Computed values

formula  space group  theory  result
trigonal Mg1 S4 Zn3  #156  HSE06  unit cell volume (8 atoms) 165.2 Å³
triclinic C26H10N4O4  #2  r2SCAN+D3(BJ)  unit cell volume 473.1 Å³; number of formula units Z 1; volume per atom 10.75 Å³
hexagonal S1 Te2 V2  #187  MACE-MPA-0 (machine-learned potential)  unit cell volume 120.3 Å³; number of formula units Z 1
orthorhombic Au1 La1 Mg1 Zn1  #44  PET-OMat-S (machine-learned potential)  unit cell volume 182.0 Å³; number of formula units Z 2; volume per atom 22.74 Å³